DFT results

DFT (r2SCAN) predicts that the barium indium ruthenium oxide Ba₃InRu₂O₉ (P3̄m1) has a density of states at the Fermi energy of 0.20 per eV per atom.
DFT (r2SCAN) predicts that the Zr-Pt-In compound ZrPt₆In (P4/mmm) has a density of states at the Fermi energy of 0.49 per eV per atom.
DFT (r2SCAN) gives Y4NiGa12 (Im-3m) a density of states at the Fermi energy of 0.17 per eV per atom.
DFT (r2SCAN) predicts that the Ti-Cr-Rh-Ga compound TiCrRhGa (F4̄3m) has a density of states at the Fermi energy of 0.77 per eV per atom.
DFT (r2SCAN) predicts that the Mg-Rh compound Mg₅Rh₂ (R3̄m) has a density of states at the Fermi energy of 0.25 per eV per atom.
DFT (r2SCAN) gives the V-W-Mo compound V₆WMo₂ (Fmmm) a density of states at the Fermi energy of 1.05 per eV per atom.
r2SCAN+U gives CeYbSi2O7 (C2) a density of states at the Fermi energy of 0.90 per eV per atom.
DFT (r2SCAN) predicts that the V-Fe-Ga compound V₆FeGa (Pm3̄) has a density of states at the Fermi energy of 0.66 per eV per atom.